DFT results

Calculations on hexagonal Y3CuSiS7 (P6_3, No. 173) with r2SCAN meta-GGA yield a vibrational entropy at 50 K of 26 J/(mol K), a vibrational entropy at 100 K of 97 J/(mol K), a vibrational entropy at 200 K of 233 J/(mol K), a vibrational entropy at 298 K of 334 J/(mol K), a vibrational entropy at 600 K of 529 J/(mol K) and a vibrational entropy at 1000 K of 679 J/(mol K).